Simulation summary

Formula & Symmetry & Functional & Unit cell volume (hexagonal axes) [Å³] & Number of atoms in the cell & Volume per atom [Å³] \\
\hline
MgFeTi(PO$_4$)$_3$ & R3c & r2SCAN+U & 1298 & 108 & 12.02 \\